Calculated properties

Crystal  Symmetry  Functional  Remark  Result
Cs5La2Th10Ga30  P6/mmm  r2SCAN+rVV10  -  cell volume V (47 atoms) 1338 Å³
Mg13Ag3  P-6m2  r2SCAN meta-GGA  -  cell volume V (16 atoms) 327.0 Å³
SrY2Cl8  P4/mmm  vdW-DF-C09  -  cell volume V 284.8 Å³; number of formula units Z 1; volume per atom 25.90 Å³
Ta4CoSi  I422  DFT (PBEsol)  -  cell volume V (Z = 2) 185.6 Å³; volume per atom 15.47 Å³
RbICl  Cm  HISS  -  cell volume V (Z = 4) 558.7 Å³
Zn2CoTa2O8  C2/c  HSE06 hybrid DFT  -  cell volume V 587.1 Å³; number of formula units Z 4
Si4GeC3  P-43m  r2SCAN meta-GGA  -  cell volume V (Z = 1) 101.2 Å³; volume per atom 12.65 Å³
Na2TlIn3I6  C2/m  r2SCAN+rVV10  -  cell volume V 925.7 Å³; number of formula units Z 2
SnTi2O6  C2  rigid-ion Morse (force field)  doubtful  cell volume V (Z = 2) 372.7 Å³
HfTiRuN3  I4mm  DFT (PBEsol)  -  cell volume V 123.3 Å³; number of formula units Z 2
Re3FePdNi3  P4mm  DFT (PBEsol)  -  cell volume V 100.6 Å³; number of atoms in the cell 8
HfMoO2(PO4)2  P4/n  r2SCAN meta-GGA  -  cell volume V 335.4 Å³; number of atoms in the cell 28
LaAu3  Fm-3m  r2SCAN meta-GGA  -  cell volume V (Z = 4) 358.2 Å³
Ca2Y3Se4I2  P-3m1  r2SCAN+rVV10  -  cell volume V 305.1 Å³; number of atoms in the cell 11
Co4InGe6  I-42m  r2SCAN meta-GGA  -  cell volume V (Z = 2) 327.6 Å³; volume per atom 14.89 Å³
Ag2ScTe3  P21/m  r2SCAN+rVV10  -  cell volume V (Z = 2) 335.3 Å³
Tl  P63/mmc  SevenNet-0 (machine-learned potential)  -  cell volume V 62.78 Å³; number of atoms in the cell 2; volume per atom 31.39 Å³
chalcopyrite CdSiAs2  I-42d  MS1  -  cell volume V (16 atoms) 385.2 Å³
chalcopyrite silver aluminium telluride  -  HSE06+D3  -  cell volume V (Z = 4) 467.4 Å³
Pd8SnPb3Ge4  Cm  DFT (PBE)  -  cell volume V (Z = 2) 618.4 Å³
Na3La9O3(BO3)8  P-62m  r2SCAN meta-GGA  -  cell volume V (47 atoms) 596.4 Å³
iridium(IV) sulfide  Pnma  PET-OMat (a learned potential that was trained on PBE), at its own relaxed structure and not DFT's  -  cell volume V 411.1 Å³; number of formula units Z 8
Ti2ReIn  Fm-3m  r2SCAN meta-GGA  -  cell volume V (Z = 4) 266.1 Å³
Zr2TaN3  C2/m  r2SCAN meta-GGA  -  cell volume V (12 atoms) 138.2 Å³; volume per atom 11.52 Å³